Calculated properties

| crystal | space group | method | result |
|---|---|---|---|
| LiCeSnCl6 | P-31c | r2SCAN+U shifted to the HSE06 gap | onset of direct absorption at 1 per μm 5.32 eV; calculated onset above band gap 1.11 eV; onset of direct absorption at 10 per μm 6.02 eV; direct absorption at 589 nm 0.00 per μm; efficiency of an ideal solar cell 0.5 μm thick by direct absorption 0.0 % |
| GaSeBr | R3m | HSE06+D3 | formation energy -0.8 eV/atom |